When monoclinic Ca2PtTiSi2O10 [Pc] is calculated with r²SCAN, the energy of formation is -2.8 eV/atom. We ran r²SCAN on tetragonal BaCoAl6 [P4/mmm] and found that its energy of formation is -0.2 eV/atom.